First-principles data

Task: estimate the HSE06 result for Ag₄S₃O₃ [P1] (at 2.5 GPa).
Answer: calculated bandgap 0.95 eV

Q: What does r2SCAN+rVV10 give for La6GeSb2S3 [C2/m]?
A: The formation energy per atom is -1.88 eV/atom.

Q: What does r2SCAN give for Ru₅Ir₃ [Pmm2]?
A: The imaginary dielectric function ε2 (interband only) at 3 eV is 32 and the imaginary dielectric function ε2 (interband only) at 5 eV is 8.8.

Task: estimate the r2SCAN+U result for Al3CrO6 [P-31c].
Answer: net magnetic moment μ 0.00 μB/atom

Q: What does r2SCAN give for Pd₁₂PtZn₃ [P4/mmm]?
A: The minimum Pd–Pd interatomic distance is 2.73 Å, the nearest-neighbour bond length d(Pd–Zn) is 2.73 Å and the nearest-neighbour bond length d(Pd–Pt) is 2.74 Å.

Task: estimate the r2SCAN+SOC result for a V_Ag⁰ center (14-fold site) in SrAg₈Ga₄ [C2/m] (26-atom cell, from the pure elements) (remark: doubtful: it includes the strain energy of another functional's geometry).
Answer: defect formation energy 0.51 eV

Task: estimate the r2SCAN with HSE06 band edges result for a Fᵢ center in AcScF₆ [R3̄] (in the growth that favours it most).
Answer: defect formation energy at mid-gap -0.81 eV

Q: What does r2SCAN give for a (101̄1) slab of In₃₄WN₃₆ [P3] (remark: may be polar)?
A: The specific surface energy is 1.74 J/m2.

Q: What does r2SCAN+rVV10 give for RhH₃ [P3̄m1]?
A: The net magnetic moment μ is 0.00 μB/atom.

Q: What does PBEsol give for Ta₂V₃Ge [R3̄m] (remark: without LO-TO splitting)?
A: The highest-frequency Γ mode without LO–TO splitting is 387 1/cm.

Task: estimate the HSE06 result for Mg₃Hg₃Se₅Te [P3m1].
Answer: average volume per atom 28.9 Å³/atom

Q: What does r2SCAN+U give for TlCeCu₂F₈ [I422]?
A: The net magnetic moment μ is 0.08 μB/atom.

Q: What does r2SCAN give for TiZn3 on Si(110)?
A: The specific interface energy γi is 0.37 J/m2.

Q: What does r2SCAN + SOC give for electrons as charge carriers in Ag₂SiS₃ [Cc]?
A: The maximum S²σ/τ at 300 K is 2.0 ×10¹⁰ W/(m K² s), the maximum S²σ/τ at 600 K is 5.3 ×10¹⁰ W/(m K² s) and the maximum S²σ/τ at 900 K is 9.3 ×10¹⁰ W/(m K² s).

Task: estimate the PBEsol result for PdAuSn4 [P4/mmm] (remark: without LO-TO splitting).
Answer: highest-frequency Γ mode without LO–TO splitting 155 1/cm

Task: estimate the r2SCAN result for Pt₁₂CuZn₃ [P4/mmm].
Answer: imaginary dielectric function ε2 (interband only) at 3 eV 12 and imaginary dielectric function ε2 (interband only) at 5 eV 4.5

Task: estimate the r2SCAN result for the (111) surface of Hf2MoIn [Fm-3m].
Answer: work function Φ 4.00 eV

Task: estimate the r2SCAN+rVV10 result for Mg₂CdTeSe₂ [Cmc2₁].
Answer: average volume per atom 28.9 Å³/atom

Q: What does r2SCAN give for Ta5Pd [Cmmm]?
A: The bandgap calculated with spin–orbit coupling (SOC) is 0.00 eV.

Q: What does r2SCAN give for Sc2PtAuGe2 [P3m1]?
A: The average volume per atom is 18.1 Å³/atom.

Q: What does r2SCAN give for Ba₃Ni₄Ga₂ [C2/m]?
A: The L* value is 77, the CIELAB a* is 1, the CIE 1976 b* coordinate is 1 and the metric chroma C*ab is 1.

Task: estimate the r2SCAN result for SrMgZn₂O₄ [I4̄2m].
Answer: bulk-to-shear modulus ratio 2.65, longitudinal sound velocity 5.57 km/s, vt 2.79 km/s, mean sound velocity vm 3.13 km/s, Debye temperature 400 K and κ_min 1.1 W/m-K

Task: estimate the r2SCAN result for BeP₂ [C2/c].
Answer: pressure derivative of the band gap -13.5 meV/GPa, calculated hydrostatic deformation potential of the gap (dE_g/dlnV) 1.28 eV, calculated hydrostatic deformation potential of the lowest direct gap (dE/d ln V) 1.13 eV and bulk modulus −V(∂P/∂V) 94.7 GPa

Task: estimate the r2SCAN shifted to the HSE06 gap result for Ca₃AlP₃ [P2₁/c].
Answer: long-wavelength index of refraction 2.72, high-frequency dielectric constant ε∞ 7.39, 589 nm refractive index 3.05, zero-frequency electronic birefringence Δn(0) 0.058, optical anisotropy Δn (589 nm) 0.108 and threshold energy for direct absorption of 1 per micrometer 2.65 eV